Compound  Space group  Functional  Remark  ρλ figure of merit for c-axis transport [10⁻¹⁶ Ω m²]
SrGe$_{3}$Si  I4mm  r2SCAN  doubtful: two programs disagree under PBEsol  57.35